When MgPd5Ga2 in I4/mmm is calculated with r2SCAN, the Im ε_inter at ħω = 0.5 eV is 70, the Im ε_inter at ħω = 0.75 eV is 66, the Im ε_inter at ħω = 1 eV is 60, the Im ε_inter at ħω = 1.25 eV is 50, the Im ε_inter at ħω = 1.5 eV is 42 and the Im ε_inter at ħω = 2 eV is 23. We ran PBEsol on Li substituting for Hg in Cd5HgS3Se3 in P3m1 (1 in 4) (remark: doubtful: the moment doesn't fit the electron count, so bands are partly filled on this k-mesh) and found that its total magnetization of the cell is 0.553 μ_B and its max. atomic spin moment ms is 0.088 μ_B. We ran r2SCAN on hexagonal Al(IO3)3 in P63, hexagonal and found that its conduction-band effective mass parallel to the ab plane is 1.0 mₑ and its electron mass parallel to the c-axis is 0.89 mₑ. We ran r2SCAN+rVV10 with dielectric-dependent hybrid r2SCAN band edges on I-42d ZnGeAs2(110) on I-42d CuInSe2(110) (remark: not checked against measurements) and found that its barrier height for holes going from ZnGeAs2 to CuInSe2 is 0.33 eV and its barrier height for electrons going from CuInSe2 to ZnGeAs2 is 0.54 eV.